Calculated properties

| formula | symmetry | functional | total magnetic moment [μB/formula unit] |
|---|---|---|---|
| Hg4CdTeSe4 | I-4 | HSE06 | 0.00 |